HgHF in #129 / r2SCAN meta-GGA / unit cell volume: 73.50 Å³ / number of formula units Z: 2
SbTe₂Se₆ in #2 / r²SCAN+rVV10 / unit cell volume: 560.5 Å³ / number of formula units Z: 2
Bi₁₂AuTa₃O₂₈ in #1 / HSE06 hybrid DFT / unit cell volume: 656.5 Å³ / number of formula units Z: 1
Ba₅V₃O₁₃ in #176 / r2SCAN meta-GGA / unit cell volume: 752.6 Å³ / number of formula units Z: 2